Compound, Space group, Method, Result
HgCd6S7, R3m, r2SCAN, unit cell volume (hexagonal axes) 1074 Å³; number of formula units Z 3
Ba2HfO4, I4/mmm, r2SCAN, unit cell volume 233.9 Å³; number of atoms in the cell 14
InGaP2, Cm, PBEsol, unit cell volume 542.7 Å³; number of formula units Z 6
Zn4In3GaAs4Te4, P1, r²SCAN+rVV10, unit cell volume 438.6 Å³; number of formula units Z 1; volume per atom 27.41 Å³
Y3LuSi4, Cm, PBEsol, unit cell volume 330.3 Å³; number of atoms in the cell 16
CsYMgTe2Se, Cmcm, r²SCAN+rVV10, unit cell volume (Z = 4) 826.1 Å³
W5Mo, P4/mmm, r²SCAN-L, unit cell volume (Z = 1) 96.33 Å³; volume per atom 16.06 Å³
Y2ScInN4, Pmm2, PET-OMat-S (machine-learned potential), unit cell volume (8 atoms) 108.3 Å³
BaMg2Ge2, I4/mmm, r²SCAN+rVV10, unit cell volume 244.3 Å³; number of atoms in the cell 10
Mn3Al4Si3N10, C2, r2SCAN, unit cell volume 419.6 Å³; number of formula units Z 2
MgZnGeSe3S, P1, PBEsol, unit cell volume (Z = 1) 164.9 Å³
In7PBi4Sb2, R3m, SevenNet-l3i5 (machine-learned potential), "unit cell volume (hexagonal axes, 42 atoms) 1570 Å³; volume per atom 37.38 Å³"
TaPt2B, P-1, r2SCAN, unit cell volume (64 atoms) 849.9 Å³; volume per atom 13.28 Å³
EuCo4P3, P4/mmm, HSE06, unit cell volume 108.5 Å³; number of atoms in the cell 8; volume per atom 13.56 Å³
NaIrS2, R-3m, LDA, unit cell volume (hexagonal axes) 203.7 Å³; number of formula units Z 3
Li5HF4, R-3m, LDA, unit cell volume (hexagonal axes) 229.2 Å³; number of atoms in the cell 30